DFT results

According to PET-OMat-S+D3(BJ) (machine-learned potential), SrCaS2O8 (R-3) has a volume of the unit cell (hexagonal axes) of 466.3 Å³, a number of formula units Z of 3 and a volume per atom of 12.95 Å³.
According to MEAM (force field), MnCo4Ni3 (P-4m2) has a volume of the unit cell (Z = 1) of 89.25 Å³.